Calculated properties

[r2SCAN+rVV10] melt-quenched amorphous Si–O–N (39.9 at.% Si, 20.4 at.% O and 39.6 at.% N) (remark: a learned potential made the glass): electronic dielectric constant = 3.49, static dielectric constant = 7.13
[r2SCAN+rVV10] melt-quenched amorphous Zn–Ge–W–Ga–O (13.8 at.% Zn, 10.9 at.% Ge, 7.2 at.% W, 4.3 at.% Ga and 63.8 at.% O) (remark: a learned potential made the glass): electronic dielectric constant = 3.43, static dielectric constant = 11.4
[r2SCAN+rVV10] amorphous La31Te69 oxide (remark: a learned potential made the glass): electronic dielectric constant = 4.19, static dielectric constant = 19.2
[r2SCAN+rVV10] amorphous La72Sr28 oxide (remark: a learned potential made the glass): electronic dielectric constant = 4.00, static dielectric constant = 21.9
[r2SCAN+rVV10] melt-quenched amorphous Sn–Ga–Zn–O (16.1 at.% Sn, 14.6 at.% Ga, 7.7 at.% Zn and 61.7 at.% O) (remark: a learned potential made the glass): electronic dielectric constant = 4.04, static dielectric constant = 13.8
[r2SCAN+rVV10] melt-quenched amorphous Hf₂₂Zr₁₁.₃O₆₆.₇ (remark: a learned potential made the glass): electronic dielectric constant = 4.45, static dielectric constant = 21.2
[r2SCAN+rVV10] amorphous Hf62Si38 oxynitride with 41% N (remark: a learned potential made the glass): electronic dielectric constant = 4.63, static dielectric constant = 17.5
[r2SCAN+rVV10] melt-quenched amorphous Ga–Al–Sn–O (25.7 at.% Ga, 11.5 at.% Al, 2.4 at.% Sn and 60.5 at.% O) (remark: a learned potential made the glass): electronic dielectric constant = 3.44, static dielectric constant = 11.2
[r2SCAN+rVV10] amorphous Si52B48 oxynitride with 21% N (remark: a learned potential made the glass): electronic dielectric constant = 2.36, static dielectric constant = 4.05
[r2SCAN+rVV10] amorphous As6Se94 (remark: a learned potential made the glass): electronic dielectric constant = 7.73, static dielectric constant = 9.90
[r2SCAN+rVV10] melt-quenched amorphous Sn₂₁.₇Zn₈.₆In₇.₁O₆₂.₆ (remark: a learned potential made the glass): electronic dielectric constant = 4.27, static dielectric constant = 14.7
[r2SCAN+rVV10] melt-quenched amorphous Hf–Si–Zr–Mg–O (16.2 at.% Hf, 10.7 at.% Si, 4.5 at.% Zr, 3.1 at.% Mg and 65.6 at.% O) (remark: a learned potential made the glass): electronic dielectric constant = 3.64, static dielectric constant = 14.7
[r2SCAN+rVV10] melt-quenched amorphous Ti–Zr–O (29.3 at.% Ti, 4 at.% Zr and 66.7 at.% O) (remark: a learned potential made the glass): electronic dielectric constant = 5.53, static dielectric constant = 31.4
[r2SCAN+rVV10] melt-quenched amorphous Si–Zr–P–O (23.8 at.% Si, 7.6 at.% Zr, 1.7 at.% P and 66.9 at.% O) (remark: a learned potential made the glass): electronic dielectric constant = 2.55, static dielectric constant = 6.09
[r2SCAN+rVV10] amorphous Hf52Y48 oxide (remark: a learned potential made the glass): electronic dielectric constant = 4.19, static dielectric constant = 20.3